DFT results

| Compound | Space group | System | Method | Remark | Result |
|---|---|---|---|---|---|
| Ti8Fe6CoIr | I4/mmm | - | DFT (PBEsol) | - | D(E) averaged from about 0.4 eV below to about 0.4 eV above E$_{F}$ 0.687 states/eV per atom; spin polarization around the Fermi energy 18.39 %; shear modulus (VRH average) 89.53 GPa; VRH Young's modulus 235.1 GPa; stiffness matrix element C11 320.6 GPa; stiffness matrix element C12 162.0 GPa |
| Zr4InC2Se | P-6m2 | Hf substituting for Zr (site 2 of 2), 1 in 16 | HSE06 hybrid DFT | - | D(E) averaged from about 0.4 eV below to about 0.4 eV above E$_{F}$ 0.183 states/eV per atom |
| tetragonal Cu$_{9}$In$_{2}$Ge | No. 123 | - | r2SCAN meta-GGA | - | D(E) averaged from about 0.4 eV below to about 0.4 eV above E$_{F}$ 0.294 states/eV per atom |
| orthorhombic HfIrCoIn | No. 44 | - | DFT (PBEsol) | - | D(E) averaged from about 0.4 eV below to about 0.4 eV above E$_{F}$ 0.460 states/eV per atom; spin polarization around the Fermi energy 25.65 %; shear modulus (VRH average) 72.72 GPa; VRH Young's modulus 193.8 GPa; stiffness matrix element C11 250.6 GPa; stiffness matrix element C12 164.9 GPa |
| Ti3VC2P2 | P-6m2 | P-6m2 order with 15% unlike pairs | r2SCAN meta-GGA | - | D(E) averaged from about 0.4 eV below to about 0.4 eV above E$_{F}$ 0.413 states/eV per atom; relative energy vs. P3m1 ordering 3.467 meV per atom |
| orthorhombic Fe$_{2}$CoNi$_{2}$Ir$_{7}$ | No. 35 | SL with (m, n) = (2, 2) | r2SCAN meta-GGA | - | D(E) averaged from about 0.4 eV below to about 0.4 eV above E$_{F}$ 1.031 states/eV per atom; spin polarization around the Fermi energy -5.66 %; maximum site-projected spin moment 3.176 Bohr magnetons |
| trigonal Fe$_{2}$Co$_{9}$Pd | No. 156 | under uniaxial strain of -1% in the [0001] direction | DFT (PBEsol) | doubtful | D(E) averaged from about 0.4 eV below to about 0.4 eV above E$_{F}$ 1.128 states/eV per atom; spin polarization around the Fermi energy -37.26 % |
| monoclinic Au$_{2}$InSn | No. 6 | ordered Pm structure with 100% unlike-atom pairs | DFT (PBEsol) | - | D(E) averaged from about 0.4 eV below to about 0.4 eV above E$_{F}$ 0.382 states/eV per atom |
| orthorhombic RhSn$_{2}$ | No. 64 | under uniaxial strain of -1% in the [100] direction | HSE06 hybrid DFT | doubtful: the average over energy may be far from the value at the Fermi level itself, and can even change the other way | D(E) averaged from about 0.4 eV below to about 0.4 eV above E$_{F}$ 0.292 states/eV per atom |
| triclinic Co$_{2}$NiIr$_{2}$Al$_{5}$ | No. 2 | P$\bar{1}$ site ordering | SOGGA11 | - | D(E) averaged from about 0.4 eV below to about 0.4 eV above E$_{F}$ 0.438 states/eV per atom |
| trigonal PbMn$_{2}$O$_{6}$ | No. 162 | vanadium at the Mn position, 1 in every 6 substituted | DFT (PBEsol) | not the ground state | D(E) averaged from about 0.4 eV below to about 0.4 eV above E$_{F}$ 0.307 states/eV per atom; spin polarization around the Fermi energy 42.20 %; net spin magnetic moment per cell 13.87 Bohr magnetons; maximum site-projected spin moment 2.329 Bohr magnetons |
| triclinic MoV$_{4}$ | No. 2 | - | rev-vdW-DF2 | - | D(E) averaged from about 0.4 eV below to about 0.4 eV above E$_{F}$ 1.345 states/eV per atom |
| orthorhombic Ag$_{6}$InSn | No. 65 | SL with (m, n) = (1, 1) | r2SCAN meta-GGA | - | D(E) averaged from about 0.4 eV below to about 0.4 eV above E$_{F}$ 0.260 states/eV per atom |
| theta-TaN | P-6m2 | Nb substituting for Ta, 5.56% Nb | DFT (PBEsol) | - | D(E) averaged from about 0.4 eV below to about 0.4 eV above E$_{F}$ 0.065 states/eV per atom |
| Mg3Si2 | P4/mbm | As substituting for Si, 1 in 16 | DFT (PBEsol) | - | D(E) averaged from about 0.4 eV below to about 0.4 eV above E$_{F}$ 0.313 states/eV per atom |
| Hf3Ti2Sb3 | P63/mcm | - | r2SCAN meta-GGA | - | D(E) averaged from about 0.4 eV below to about 0.4 eV above E$_{F}$ 0.777 states/eV per atom |